According to r²SCAN, Ba5GeN2 (Pnma) has a net magnetic moment of 0.00 μB/atom.
At the r2SCAN+rVV10 level, monoclinic LuNbO4(010) grown on hexagonal CdSe(11-20) shows a work of separation of 0.52 J/m², a shortest distance across of 2.38 Å and an interface dipole of -0.02 eV.
At the r²SCAN level, the Ir-Ga-Al compound IrGaAl4 (I41/amd) shows a mean Bader basin volume (Ir) of 40.8 Å³, a mean Bader basin volume (Ga) of 30.7 Å³ and a mean Bader basin volume (Al) of 8.3 Å³.
According to HSE, Ra2CaPuO6 (C2/m) has a theoretical least direct gap of 2.71 eV.